Simulation summary

* TiS2 [I41/amd]: GFN1-xTB (tight binding) (remark: doubtful: it relaxed to a cell whose proportions differ from the given one's by over 8%) unit cell volume 238.4 Å³, number of atoms in the cell 12
* Sc2ZrAuN [P4/mmm]: r2SCAN unit cell volume (Z = 1) 85.00 Å³
* Hf₃O₃N₂ [Cm]: r2SCAN unit cell volume (Z = 4) 445.4 Å³, volume per atom 13.92 Å³
* LiAgSe [F4̄3m]: PBEsol unit cell volume (Z = 4) 228.8 Å³